First-principles data

| crystal | symmetry | case | theory | remark | result |
|---|---|---|---|---|---|
| Ga<sub>4</sub>Pt<sub>13</sub>Y<sub>6</sub> | Im-3m | - | r²SCAN | - | real permittivity ε′ at 633 nm -1.5; absorptive part ε<sub>2</sub> of the complex permittivity for 633 nm light 14 |
| RuSr<sub>3</sub>N<sub>3</sub> | Cmcm | - | r2SCAN shifted to the HSE06 gap | - | calculated absorption onset relative to the band gap 0.17 eV; photon energy hν at the 10 per micron onset of direct absorption 1.43 eV; linear absorption coefficient (direct transitions, 589 nm) 25 per μm; photovoltaic efficiency limit of a 0.5 μm film from direct optical transitions 25.0 % |
| Pd<sub>5</sub>Ti<sub>3</sub> | P4/mmm | Cr incorporated on the Ti sublattice (next to 10 Pd and 4 Ti), 1 in 12 | r²SCAN | doubtful | net spin magnetic moment per cell 2.511 μ_B |
| SnGeCl<sub>4</sub> | C2/m | - | r2SCAN+rVV10 | - | E above hull 102 meV/atom; cohesive energy 3.12 eV/atom; mass density 3.38 g/cc; DFT+SOC formation energy -0.982 eV/atom |